First-principles data

Crystal & Space group & Method & Result \\
\hline
BrCN & R3m, no. 160 & r2SCAN+D3(BJ)+SOC & unit-cell volume (hexagonal axes) 195.5 Å³; number of formula units Z 3 \\
Be3CuNa2P3 & P6_3/mmc, no. 194 & r2SCAN+rVV10 & unit cell volume 273.2 Å³; number of formula units Z 2 \\
Mg4Ra2SSe5 & C2, no. 5 & GGA-PBEsol & cell volume 624.1 Å³; number of atoms in the cell 24 \\
Na2PdI6 & Fm-3m & GGA-PBE & unit cell volume (36 atoms) 1378 Å³ \\
AuNiPtZn3Zr3 & P-6, no. 174 & r²SCAN & cell volume (9 atoms) 152.7 Å³; volume per atom 16.97 Å³ \\
AlBaSr2 & P4mm, no. 99 & SevenNet-0 (machine-learned potential) & unit cell volume (Z = 1) 180.5 Å³ \\
MgS3SeZn3 & Pm, no. 6 & GGA-PBE & cell volume 174.1 Å³; number of formula units Z 1 \\
BaBiLi4Sb & P2/m, no. 10 & PET-OMAD-S+D3(BJ) (machine-learned potential) & unit-cell volume (14 atoms) 320.8 Å³ \\
Be2STe3Zn2 & Pmm2, no. 25 & r²SCAN & unit-cell volume 185.9 Å³; number of formula units Z 1; volume per atom 23.24 Å³ \\
CdCl2OPb & P2_1/c, no. 14 & r²SCAN & cell volume (Z = 4) 459.0 Å³ \\
NaPb4Rb3 & Cmcm, no. 63 & r²SCAN & unit cell volume 1340 Å³; number of formula units Z 4 \\
TaNb3S8 & Immm & PET-OMAD-S (machine-learned potential) & volume of the unit cell 469.9 Å³; number of formula units Z 2 \\
CuNiV2 & P4/nmm, no. 129 & r²SCAN & volume of the unit cell (Z = 2) 96.56 Å³ \\
CaMg2Cu2 & C2/m & r²SCAN & unit cell volume (10 atoms) 212.7 Å³; volume per atom 21.27 Å³ \\
UMnSi3 & I4mm & r²SCAN & unit cell volume 160.7 Å³; number of atoms in the cell 10 \\
AgClF & C2/c & HSE & volume of the conventional unit cell (Z = 4) 250.0 Å³ \\